First-principles data

Task: estimate the r2SCAN+rVV10 shifted to the HSE06 gap result for C6H6As2Cl4N2 (P-1, triclinic).
Answer: real part of the refractive index at 589 nm with the electric field 30° off the a axis 1.83, RI at 589 nm (27° from the c axis) 1.99 and refractive index for 589 nm light polarised at an angle of 31° to the b-axis 2.07

Q: What does DFT (r2SCAN) give for Al6NAs5 (R3, rhombohedral)?
A: The c13 is 39.04 GPa, the c33 is 185.4 GPa, the c44 is 40.73 GPa, the Poisson's ratio νH in the Hill approximation is 0.259, the HV (empirical estimate) is 7.556 GPa and the longitudinal sound velocity vl (polycrystalline) is 6.365 km/s.

Q: What does DFT (r2SCAN) give for Sc2MnCo3 (P63/mmc, hexagonal)?
A: The E_f is -0.26 eV/atom.

Task: estimate the DFT (r2SCAN) result for the (10-12) facet of Nb2MnFe3 (P63/mmc, hexagonal).
Answer: surface energy γ 2.71 J m-2

Task: estimate the DFT (r2SCAN) result for Ca3Au3In (C2/m, monoclinic).
Answer: EFG tensor eigenvalue Vzz for In -9.10 ×10²¹ V/m², EFG asymmetry parameter η at the In site 0.97, magnitude of the In quadrupole coupling constant 170 MHz and position of the highest-frequency peak in the indium NQR spectrum 26.0 MHz

Q: What does r2SCAN+U give for Li4Cu3MnO8 (R-3m, rhombohedral)?
A: The Cu 3d partial density of states at the Fermi level per eV per Cu atom is 0.66, the Mn 3d partial density of states at the Fermi level per eV per Mn atom is 0.007 and the O 2p partial density of states at the Fermi level per eV per O atom is 0.26.

Q: What does r2SCAN+rVV10 give for C5H6O4Zn (P2/c, monoclinic)?
A: The shear elastic modulus is 8.8 GPa, the Young's modulus is 23.2 GPa, the ν is 0.31, the mass density is 2.22 g/cc, the K is 17.8 GPa and the universal elastic anisotropy (AU) is 3.3.

Task: estimate the r2SCAN+U result for Cu2FeSbO6 (P1, triclinic).
Answer: effective mass of electrons 14.00 m0